Computed values

crystal; space group; case; functional; remark; result; experiment
silver barium strontium selenide (Ag2Ba7Sr2Se8); No. 166; -; PBE; -; formation energy per atom -1.8 eV atom⁻¹; -
strontium lutetium silver oxide (Sr6Lu17AgO32); No. 6; -; PBE0; -; net magnetic moment μ 0.0 μB per atom; -
ScYN2; R3m; -; PBE; -; theoretical bandgap energy 2.2 eV; -
CuMnF4; P21/c; -; r2SCAN; -; theoretical minimum direct band gap 0.61 eV; -
potassium cobalt oxide (K2CoO3); No. 2; -; r²SCAN+U; -; crystallographic density D_x 3.01 g/cm³; -
cobalt metal (Co); No. 225; -; PBEsol; -; net magnetic moment μ 1.6 μB per atom; saturation moment per atom 1.74 μB (fcc, saturation magnetization)
manganese aluminum carbide (Mn3AlC); No. 221; -; r2SCAN; -; "rigidity modulus 78 GPa; Young's modulus of elasticity 192 GPa"; -
CdIn2; I4/mmm; -; r2SCAN; -; "hyperbolic window width ΔE 0.00 eV; chroma √(a*² + b*²) 0.00; CIE 1976 lightness (L*) 96; a* (+ red, − green) 0.00; yellowness (b*) 0.00; lowest principal plasma energy 9.97 eV"; -
RbGaO2; Cmce; -; r2SCAN; -; "crystallographic density D_x 4.45 g/cm³; cohesive energy per atom 4.31 eV atom⁻¹"; -
ThPTe; P21/c; -; HSE06; -; formation energy per atom -1.4 eV atom⁻¹; -
C4O2S4; P21/c; -; r²SCAN+D4; -; net magnetic moment μ 0.0 μB per atom; -
CoTi; Pm-3m; (110) surface, 16.6 Å film; PBEsol; doubtful; net magnetic moment μ 0.2 μB per atom; -
lithium nitrate (LiNO3); No. 167; -; PBE+D4; -; V/N 10 A^3/atom; -
BeZnSeTe; No. 160; -; PBEsol; -; "lattice parameter a 3.975 angstrom; c-axis lattice parameter 19.41 angstrom; crystallographic density D_x 5.268 g/cm³; ⟨d_NN⟩ 2.323 angstrom; shortest bond length from Se to its first coordination sphere 2.209 angstrom; first-shell Se bond distance (max.) 2.442 angstrom"; -
intermetallic LaTh2; No. 164; -; r2SCAN; -; V/N 33 A^3/atom; -
Ag; Fm-3m; -3% biaxial strain in the (001) plane, other dimensions held; r2SCAN; -; "resistivity–mean free path product in the basal plane 8.248 10⁻¹⁶ Ω m²; ρ_0 × λ (∥ c) 8.194 10⁻¹⁶ Ω m²; strain-induced change in total energy 23.21 meV/atom; avg. in-plane stress (+ = tension) -7.873 GPa"; -